| Formula | Symmetry | Case | Functional | Remark | Result |
|---|---|---|---|---|---|
| TaMn2B4 | Immm | - | r2SCAN | - | on-site magnetic moment m_Mn 2.35 Bohr magnetons |
| Sr3CuIrO6 | C2/c | at T = 300 K | r2SCAN | - | grain-interior phonon thermal conductivity parallel to a at 100 nm grain size 3.7 W m⁻¹ K⁻¹; intragrain lattice thermal conductivity along b for a grain size of 100 nm 2.6 W m⁻¹ K⁻¹; c-axis κph within one 100 nm crystallite 3.8 W m⁻¹ K⁻¹ |
| Y2Ni4AlSi3 | P-4m2 | - | r2SCAN | - | E_f -0.8 eV/atom |
| Ga5AlN4Sb2 | P3m1 | - | PBEsol | without LO-TO splitting | highest Γ-point phonon frequency 658 cm⁻¹ |
| LaRhPdSbAs | P4/nmm | - | r2SCAN | - | shortest Rh–As bond length 2.47 Å; shortest Rh–Sb bond length 2.62 Å; shortest Pd–Sb bond length 2.69 Å; shortest La–As bond length 3.27 Å |
| Pt4AlTe4Br3 | P-3m1 | (0001) surface | r2SCAN+rVV10 | - | work function φ 5.8 eV |
| cupric iodate | P2_1 | - | r2SCAN+U+rVV10 | - | net spin moment 0.0 μB/atom |
| CaAu2SnSe4 | I222 | hole carriers | HSE06 with spin–orbit coupling | - | peak thermoelectric power factor per relaxation time at room temperature 4.3 ×10¹⁰ W/(m K² s); peak thermoelectric power factor per relaxation time at 600 K 10 ×10¹⁰ W/(m K² s); peak thermoelectric power factor per relaxation time at 900 K 17 ×10¹⁰ W/(m K² s) |
| P-3m1 lanthanum oxide (01-11)/I-42m copper zinc germanium sulfide (001) interface | - | - | r2SCAN+rVV10 with HSE06 band edges | - | VBO (La2O3 − Cu2ZnGeS4) -1.93 eV; CBO (La2O3 − Cu2ZnGeS4) 1.69 eV |
| hexagonal tantalum disilicide | - | Ta-site Au, x_Au = 16.7% | rev-vdW-DF2 | - | average DOS within approximately ±0.4 eV of the Fermi level 0.302 states/eV per atom |
| Mg3PuZr2N6 | C2/m | - | r2SCAN shifted to the HSE06 gap | - | calculated absorption onset energy minus bandgap 0.06 eV; direct absorption edge (α = 10 μm⁻¹) 2.02 eV; α_direct at λ = 589 nm 15 per μm; ideal PCE at 0.5 μm absorber thickness (direct transitions only) 25.8 % |
| fresnoite (Ba2TiSi2O8) | - | Ti-site Al | HSE06 | - | (+3/+2) CTL above the VBM 0.48 eV; (+3/+2) CTL below the CBM 5.37 eV |